First-principles data

r²SCAN gives a vacant Hf site in hafnium orthosilicate [I41/amd, tetragonal] a metastable trap level Et − Ev (0/-1) of 0.86 eV, a metastable trap level Et − Ev (-1/-2) of 0.82 eV and a metastable trap level Et − Ev (-2/-3) of 1.13 eV.